tetragonal Nd2TiAlO6 (No. 123); MACE-MPA-0 (machine-learned potential) (remark: not the ground state); cell volume 115.4 Å³; number of atoms in the cell 10
WMo$_2$VO$_8$ (Cm); PBE+D3(BJ); cell volume 268.8 Å³; number of atoms in the cell 24; volume per atom 11.20 Å³
WTiSi2 (P-6m2); PBEsol; cell volume (Z = 1) 58.26 Å³
TeSe$_2$ (R-3m); PET-OMAD-S+D3(BJ) (machine-learned potential) (remark: doubtful: it relaxed to a cell whose proportions differ from the given one's by over 8%); cell volume (hexagonal axes, 9 atoms) 222.5 Å³
LiNbIrTl (F-43m); PET-MAD-S 1.6+D3(BJ) (machine-learned potential); cell volume 257.0 Å³; number of formula units Z 4
InGa5Al2As8 (Cm); PET-OMat-S+D3(BJ) (machine-learned potential); cell volume 754.1 Å³; number of formula units Z 2; volume per atom 23.56 Å³
Rh$_2$Cu (I4/mcm); PET-OMat-S (machine-learned potential); cell volume (Z = 4) 165.4 Å³; volume per atom 13.78 Å³
NaTi$_8$O$_{13}$ (P1); r2SCAN+U; cell volume 255.0 Å³; number of formula units Z 1; volume per atom 11.59 Å³
MgZnSi$_2$N$_4$ (I-4); PET-MAD-S 1.6 (machine-learned potential); cell volume 166.4 Å³; number of formula units Z 2; volume per atom 10.40 Å³
Pd2RhIn3 (P-3m1); HSE12s; cell volume 102.1 Å³; number of atoms in the cell 6
Ba$_2$SnIn (Cm); PBEsol; cell volume (8 atoms) 355.4 Å³
Ni2HfSnO6 (R3); PET-OMat-S (machine-learned potential); cell volume (hexagonal axes) 345.5 Å³; number of formula units Z 3
MgZrCu$_2$Sn$_2$ (I-42d); PBE; cell volume 486.2 Å³; number of atoms in the cell 24; volume per atom 20.26 Å³
Ga$_5$AlP$_4$As$_2$ (Cm); r²SCAN; cell volume 506.0 Å³; number of atoms in the cell 24
LuTaO$_4$ (I4$_1$/amd); SCAN; cell volume (Z = 4) 334.7 Å³
Y$_3$Al (Pm-3m); PBEsol; cell volume 104.7 Å³; number of atoms in the cell 4